Simulation summary

Formula & Symmetry & Functional & Remark & Total energy with respect to the C2/m configuration with 67% unlike-atom pairs [meV per atom] \\
\hline
CsAgAu2Se2 & C2/c & PBEsol+D3(BJ) & doubtful: it includes the strain energy of another functional's geometry & -5.860 \\